{"compound": "MgCuAgSiTe₃Se", "space_group": "Pc, No. 7", "method": "r2SCAN+rVV10", "unit cell volume (Z = 2) [Å³]": 438.4}
{"compound": "MgCa₅Se₆", "space_group": "P6̄2m, No. 189", "method": "GGA-PBEsol", "unit cell volume (12 atoms) [Å³]": 359.7}
{"compound": "Zr2LiAu", "space_group": "P4/mmm", "method": "GGA-PBEsol", "unit-cell volume (4 atoms) [Å³]": 73.38}
{"compound": "GaAlCdSe₃Te", "space_group": "P1, No. 1", "method": "PET-MAD-S 1.6+D3(BJ) (machine-learned potential)", "unit cell volume (Z = 1) [Å³]": 190.1}
{"compound": "PtSrBaSi", "space_group": "R3m, No. 160", "method": "MACE-MPA-0 (machine-learned potential)", "unit cell volume (hexagonal axes, 12 atoms) [Å³]": 410.3}
{"compound": "Co₂MoB₄", "space_group": "Immm, No. 71", "method": "DFT-LDA", "unit cell volume (Z = 2) [Å³]": 110.1}
{"compound": "Pb₈CdNi", "space_group": "C222, No. 21", "method": "PET-OMat-S (machine-learned potential)", "unit cell volume [Å³]": 597.3, "number of atoms in the cell": 20}
{"compound": "In₄Sr₃", "space_group": "Immm, No. 71", "method": "PET-OMAD-S (machine-learned potential)", "volume of the conventional unit cell (Z = 2) [Å³]": 452.4, "volume per atom [Å³]": 32.32}
{"compound": "TbPm₂K₃S₆", "space_group": "C2/m, No. 12", "method": "r2SCAN+rVV10", "unit cell volume (24 atoms) [Å³]": 637.4, "volume per atom [Å³]": 26.56}
{"compound": "GeCSi₆", "space_group": "Pm, No. 6", "method": "TPSS", "unit cell volume (8 atoms) [Å³]": 142.2, "volume per atom [Å³]": 17.77}
{"compound": "ZnFe₂LiAs₂", "space_group": "Pmma, No. 51", "method": "GGA-PBEsol", "cell volume V (12 atoms) [Å³]": 167.3}
{"compound": "Ba5Ge2Te2", "space_group": "Cmce", "method": "r²SCAN", "unit cell volume (36 atoms) [Å³]": 1401}
{"compound": "InCuAgHf", "space_group": "F4̄3m, No. 216", "method": "PET-MAD-S 1.6 (machine-learned potential)", "unit-cell volume (Z = 4) [Å³]": 280.5}
{"compound": "Pd₆Si₂Ge", "space_group": "P6̄2m, No. 189", "method": "GGA-PBEsol", "unit-cell volume [Å³]": 127.8, "number of formula units Z": 1}
{"compound": "Ti₃HfGe₂", "space_group": "I4mm, No. 107", "method": "vdW-DF3-opt2", "volume of the unit cell [Å³]": 200.6, "number of formula units Z": 2}
{"compound": "YMg₂O₆P", "space_group": "P1̄, No. 2", "method": "r2SCAN+rVV10", "unit cell volume (Z = 4) [Å³]": 449.6, "volume per atom [Å³]": 11.24}
{"compound": "GaAlAs2", "space_group": "C222", "method": "PET-OMat-S (machine-learned potential)", "cell volume V (24 atoms) [Å³]": 568.3}
{"compound": "corundum-type In2O3", "space_group": "R-3c", "method": "MACE-MPA-0 (machine-learned potential)", "unit cell volume (hexagonal axes) [Å³]": 397.1, "number of atoms in the cell": 30}
{"compound": "ScB₃S₆", "space_group": "P31c, No. 159", "method": "r2SCAN+rVV10", "conventional cell volume [Å³]": 396.0, "number of atoms in the cell": 20, "volume per atom [Å³]": 19.80}
{"compound": "TiZrSn₂O₆", "space_group": "P4mm, No. 99", "method": "GGA-PBE", "unit cell volume [Å³]": 143.4, "number of formula units Z": 1}
{"compound": "NiCo₂Ru₃", "space_group": "P4/mmm, No. 123", "method": "SevenNet-l3i5 (machine-learned potential)", "cell volume V (6 atoms) [Å³]": 72.44, "volume per atom [Å³]": 12.07}
{"compound": "Zn₂SSe", "space_group": "R3m, No. 160", "method": "DFT-LDA", "unit-cell volume (hexagonal axes, 12 atoms) [Å³]": 239.3}
{"compound": "HgCdTe₂", "space_group": "P4̄m2, No. 115", "method": "DFT-LDA", "unit cell volume [Å³]": 133.2, "number of formula units Z": 1, "volume per atom [Å³]": 33.29}
{"compound": "Ni₂WV", "space_group": "P2₁/m, No. 11", "method": "r²SCAN", "volume of the conventional unit cell [Å³]": 993.6, "number of atoms in the cell": 80}
{"compound": "Cr", "space_group": "Im3̄m, No. 229", "method": "MEAM (force field)", "cell volume (2 atoms) [Å³]": 23.91}
{"compound": "Li3Tc2Si4", "space_group": "P-3m1", "method": "GGA-PBEsol", "unit-cell volume (9 atoms) [Å³]": 120.1}
{"compound": "GaIrFe", "space_group": "P6̄2m, No. 189", "method": "r²SCAN", "conventional cell volume [Å³]": 126.0, "number of atoms in the cell": 9, "volume per atom [Å³]": 14.01}
{"compound": "Al₃InPSb₃", "space_group": "Pm, No. 6", "method": "HSE", "volume of the conventional unit cell [Å³]": 225.9, "number of formula units Z": 1}
{"compound": "Sc₄ZnC₂S", "space_group": "P6̄m2, No. 187", "method": "r²SCAN", "volume of the unit cell [Å³]": 131.7, "number of atoms in the cell": 8}
{"compound": "GaZrPd₂", "space_group": "Fm3̄m, No. 225", "method": "OFR2", "volume of the conventional unit cell [Å³]": 260.2, "number of atoms in the cell": 16}
{"compound": "Fe2Al", "space_group": "I4/mmm", "method": "SevenNet-l3i5 (machine-learned potential)", "conventional cell volume [Å³]": 73.71, "number of formula units Z": 2}
{"compound": "HfCrSn2", "space_group": "Immm", "method": "r²SCAN", "volume of the unit cell (Z = 12) [Å³]": 977.3}